{"formula": "cubic ordered MgSe0.75S0.25", "sg": "Pm-3m", "xc": "DFT-PBE", "volume of the unit cell [Å³]": 161.2, "number of atoms in the cell": 8, "volume per atom [Å³]": 20.15}
{"formula": "tetragonal Fe2Ge3", "sg": "P-4c2", "xc": "RPBE", "unit-cell volume [Å³]": 284.0, "number of atoms in the cell": 20}
{"formula": "tetragonal Hf2PdSb3", "sg": "P-4m2", "xc": "rev-vdW-DF2", "conventional cell volume [Å³]": 132.1, "number of atoms in the cell": 6}
{"formula": "tetragonal CdO (cadmium oxide)", "sg": "P4/nmm", "xc": "PBEsol+D3(BJ)", "unit-cell volume [Å³]": 50.18, "number of atoms in the cell": 4}